Calculated properties

We ran r2SCAN meta-GGA on Ba7Al(BO3)6 in R-3 and found that its K is 67.7 GPa.
We ran PET-OMat-S+D3(BJ) (machine-learned potential) on GaCd2AgSe4 in I-42m (remark: without LO-TO splitting) and found that its highest optical phonon frequency at Γ is 236 cm⁻¹.